Computed values

r²SCAN run on HfMoO₄ (Cmmm) finished: phonon mean free path at 50% cumulative lattice thermal conductivity at 600 K (BTE, r2SCAN) = 11.0 nm, proportion of heat-carrying phonon scattering due to four-phonon interactions in an r2SCAN BTE calculation at 600 K = 9.0 %